HfSnS$_{3}$Se (space group Cm, no. 8) (at the lattice parameters of HfPtS$_{3}$Se) was studied in rVV10 (remark: doubtful: it relaxed to a cell whose proportions differ from the given one's by over 8%; without LO-TO splitting), where its top optical phonon equals 337 cm⁻¹. Within GGA-PBEsol, RbMgH$_{2}$F (space group P4/mmm, no. 123) (remark: without LO-TO splitting) is found to have a top optical phonon of 1093 cm⁻¹. BaSb$_{2}$Al$_{2}$O$_{7}$ (space group R32, no. 155) (uniaxially strained by -1.2% along [11-20]) was studied in r²SCAN (remark: without LO-TO splitting), where its top optical phonon equals 994 cm⁻¹. LiSbTe$_{2}$ (space group P4mm, no. 99) was studied in PET-OMat-S+D3(BJ) (machine-learned potential) (remark: without LO-TO splitting), where its top optical phonon equals 207 cm⁻¹. GaNbO$_{4}$ (gallium niobate) (space group C2/m, no. 12) ((010)-plane biaxial strain: +4.5%) was studied in HSE (remark: without LO-TO splitting), where its top optical phonon equals 887 cm⁻¹. Within r²SCAN, BaCa(SeO$_{4}$)$_{2}$ (space group R-3, no. 148) (remark: without LO-TO splitting) is found to have a top optical phonon of 896 cm⁻¹. Within r²SCAN, WO$_{2}$ (tungsten dioxide) (space group Fm-3m, no. 225) ((001)-plane biaxial strain: +0.5%) (remark: without LO-TO splitting) is found to have a top optical phonon of 571 cm⁻¹. Ca$_{2}$InIrO$_{6}$ (space group P2$_{1}$/c, no. 14) was studied in PBEsol+U (remark: without LO-TO splitting), where its top optical phonon equals 711 cm⁻¹.